Computed values

| Formula | Symmetry | Method | Remark | Result |
|---|---|---|---|---|
| MgCdSeTe | R3m | HSE | - | unit cell volume (hexagonal axes) 370.6 Å³; number of formula units Z 3 |
| InAl₃P₂SbAs | Cm | HSE | - | conventional cell volume (16 atoms) 389.5 Å³; volume per atom 24.34 Å³ |
| Cu₂GaAlSeS₃ | P1 | GAM | - | volume of the unit cell 164.7 Å³; number of formula units Z 1 |
| In₂Si₂O₇ | Fd-3m | r²SCAN | - | conventional cell volume (Z = 8) 838.6 Å³ |
| L12 Pt3Ga | Pm-3m | GGA-PBEsol | - | volume of the unit cell 58.86 Å³; number of formula units Z 1; volume per atom 14.72 Å³ |
| Cs₃RhF₆ | C2/m | r²SCAN | - | volume of the unit cell (Z = 2) 426.2 Å³; volume per atom 21.31 Å³ |
| Y₄Hf₃ZrPb₄ | C2/m | HSE | - | unit cell volume 638.5 Å³; number of atoms in the cell 24 |
| TiMo₂S₈ | C2/m | r²SCAN+rVV10 | - | volume of the conventional unit cell (Z = 2) 455.0 Å³ |
| Ba₂AuS₂Cl | C2/m | r²SCAN | doubtful: the cells may differ in a second way, such as a distortion that only some of them made, so their differences needn't come from the stated change | cell volume V (Z = 2) 401.1 Å³ |
| TiMoGa6 | I41/amd | r²SCAN | - | volume of the conventional unit cell 482.2 Å³; number of formula units Z 4 |
| Ba₂O₈I₃Br | C2 | GGA-PBEsol | - | cell volume V (28 atoms) 556.8 Å³; volume per atom 19.88 Å³ |
| Ba2BiUO6 | R-3 | r²SCAN | - | cell volume V (hexagonal axes, Z = 3) 515.4 Å³; volume per atom 17.18 Å³ |
| ZrTiMnIr | F-43m | r²SCAN | - | unit cell volume (Z = 4) 247.7 Å³; volume per atom 15.48 Å³ |
| Mg₂YSi₂ | P4/mmm | LDA | - | volume of the unit cell 96.46 Å³; number of formula units Z 1 |
| Ba6Sb2AsI3 | C2/m | r²SCAN+rVV10 | - | unit cell volume 1054 Å³; number of atoms in the cell 24; volume per atom 43.91 Å³ |
| Hf₃ZrMn₂GaSb₂ | Amm2 | HISS | not the ground state; doubtful: it relaxed to a cell whose proportions differ from the given one's by over 8% | cell volume V 387.1 Å³; number of atoms in the cell 18 |